{"formula": "ScAlTe₃", "sg": "Ama2, No. 40", "xc": "r²SCAN and r²SCAN+rVV10", "remark": "signs depend on the cell's orientation", "electrons' part of the Pockels coefficient (r33) [pm/V]": 1.58, "electrons' part of the Pockels coefficient (r23) [pm/V]": 0.01, "electrons' part of the Pockels coefficient (r51) [pm/V]": -0.93, "electrons' part of the Pockels coefficient (r42) [pm/V]": 0.01, "electrons' part of the Pockels coefficient (r13) [pm/V]": -0.92}